DFT results

V3Pd6ZnCd2 (space group Cmmm) by DFT (PBEsol) -> net magnetization 0.0 μ_B/atom
R-3m Bi3Se4(0001) on P63/mmc Nd(0001) by r2SCAN+rVV10 -> W_sep 2.72 J m⁻², shortest nearest-neighbour distance across the interface 2.74 Å, ΔΦ (Bi3Se4 relative to Nd) 1.19 eV
CaCuN (space group P42/mmc), Ca-on-Cu antisite (Ca_Cu), growth conditions most conducive to defect formation by r2SCAN with HSE06 band edges (remark: further charges may be stable) -> defect formation energy at the valence band maximum (q = 0) 2.00 eV
Ca4AsTe2Br (space group P2/m) by r2SCAN+rVV10 -> hole effective mass along the b axis 0.37 m₀, hole effective mass along a direction 4° from [101] 0.57 m₀, hole effective mass along a direction 4° from [10−1] 1.3 m₀
Sc3HfAl8 (space group R3m) by DFT (r2SCAN) -> partial DOS of Sc 3d states at E_F per eV and Sc atom 0.73, partial DOS of Hf 5d states at E_F per eV and Hf atom 0.78, partial DOS of Al 3p states at E_F per eV and Al atom 0.13
OsHBr6 (space group C2/m), external pressure of 8 GPa by PET-OMat-S+D3(BJ) (machine-learned potential) -> ω_max(Γ) of the simulation cell 1153 cm-1
A-type Y2O3(01-11), top layer O, then Y, from the bulk band edges by hybrid DFT (HSE06) -> surface ionization energy 6.3 eV
Al2CrO5 (space group C2/c), calculated at 600 K by r2SCAN+U -> median MFP of heat-carrying phonons 15 nm, v_median of heat-carrying phonons 5.0 km s⁻¹, median lifetime of heat-carrying phonons 2.6 ps
Bi3SbS6 (space group P21/m) by HSE06 + spin-orbit coupling -> intrinsic S at 600 K -622 μV/K, intrinsic S at 900 K -415 μV/K
CuGeTeO6 (space group C2/c) by r2SCAN+U -> minimum Ge–O interatomic distance 1.86 Å, minimum Te–O interatomic distance 1.91 Å, minimum Cu–O interatomic distance 1.98 Å
ordered Pb2SnS1.5Se1.5 (space group C2/m) by hybrid DFT (HSE06) -> computed band gap 0.4 eV
KCa4(BO3)3 (space group Ama2), Ba on the K site (Ba_K), growth conditions most conducive to defect formation by r2SCAN with HSE06 band edges -> defect formation energy at the valence band maximum (q = +1) -3.35 eV, defect formation energy at the valence band maximum (q = 0) 2.22 eV, defect formation energy at the valence band maximum (q = -1) 7.79 eV, defect formation energy at the valence band maximum (q = -2) 14.13 eV, defect formation energy at the valence band maximum (q = -3) 20.57 eV
Bi3S4(0 0 1) (space group C2/m), top layer half a plane of Bi, then S by r2SCAN+rVV10 -> work function 3.7 eV
La2Ni3OsSi4 (space group P-4m2) by DFT (r2SCAN) -> Os 5d PDOS per atom integrated over occupied states 7.2, E_F-referenced center of mass of the occupied Os 5d partial DOS -2.88 eV, Si 3p PDOS per atom integrated over occupied states 2.9, E_F-referenced center of mass of the occupied Si 3p partial DOS -3.52 eV
ordered AlAs0.8Sb0.2 (space group I-4), +1.6% [001] uniaxial strain by DFT (PBEsol) -> softest optical mode frequency at q = 0 (negative if unstable) 94.99 cm-1, average κ_L at 300 K 35.50 W/mK, lattice thermal conductivity κ_⊥ (normal to c) at 300 K 35.50 W/mK, c-axis lattice thermal conductivity at 300 K 35.49 W/mK, direction-averaged lattice contribution to the thermal conductivity at 300 K with every element isotopically pure 35.81 W/mK
LuCmTe3 (space group Cmcm) by r2SCAN+rVV10 -> hole effective mass along [001] 0.21 m₀, hole effective mass along the b axis 0.79 m₀, hole effective mass along [100] 1.1 m₀
CaMg2Bi2 (space group P-3m1), vacant Bi site (Va_Bi), growth conditions most conducive to defect formation by r2SCAN+rVV10 with HSE06 band edges -> defect formation energy at the valence band maximum (q = +3) 2.32 eV, defect formation energy at the valence band maximum (q = +2) 1.69 eV, defect formation energy at the valence band maximum (q = +1) 1.34 eV, defect formation energy at the valence band maximum (q = 0) 2.08 eV, defect formation energy at the valence band maximum (q = -1) 3.17 eV
Pt3Cu4(1 0 0) (space group C2/m), film thickness 5.2 Å by DFT (r2SCAN) -> work function 4.8 eV
Ni3Pd3Cd2 (space group P-6m2), periodic 1/1 multilayer by PBEsol+DMFT -> maximum long-time d-shell magnetic moment in the paramagnetic phase 0.580 Bohr magnetons, maximum instantaneous local moment of a d shell 1.013 Bohr magnetons, ratio of the quasiparticle effective mass to the band mass 3.503
TaV3Pd4 (space group Fmm2) by PET-OMAD-S (machine-learned potential) (remark: doubtful) -> average volume per atom 14 Å³ per atom
Mg5(BO3)3F (space group Pnma) by DFT (r2SCAN) -> electron Fröhlich parameter α_e 2.07, binding energy of the electron polaron 181 meV, e⁻ polaron eff. mass 0.71 m₀, ⟨ħω_LO⟩ 85 meV
Cs2Li3GaS4 (space group Ibam) by DFT (r2SCAN) -> electric field gradient (EFG) V_zz at cesium nuclei -3.40 ×10²¹ V/m², Cs quadrupolar asymmetry parameter η_Q 0.51, absolute value of the nuclear quadrupole coupling constant of cesium 0.282 MHz, max. NQR freq. (Cs) 0.059 MHz, electric field gradient (EFG) V_zz at gallium nuclei 1.52 ×10²¹ V/m², Ga quadrupolar asymmetry parameter η_Q 0.19
LaCoO3 (space group R-3c) by r2SCAN+U -> average net Bader charge per Co atom 1.56 e, average net Bader charge per O atom -1.24 e
Cu2AlSe2S (space group Cc) by DFT (r2SCAN) -> elastic modulus c11 117 GPa, elastic modulus c12 56.7 GPa, elastic modulus c13 52.9 GPa, elastic modulus c22 121 GPa, elastic modulus c23 51.2 GPa, elastic modulus c33 126 GPa